First-principles data

Crystal  Symmetry  Method  Remark  κ_lat anisotropy (most conductive over least conductive direction) at T = 300 K calculated with r2SCAN+U  Lattice thermal conductivity along the least conductive direction at 300 K (r2SCAN+U) [W m⁻¹ K⁻¹]  Orientation-averaged phonon thermal conductivity at T = 300 K from r²SCAN+U Boltzmann transport calculations [W m⁻¹ K⁻¹]
calcium cobalt oxide (CaCo5O10)  P-1  Boltzmann equation in r2SCAN+U  without scattering by spins  9.4  4.26  27.24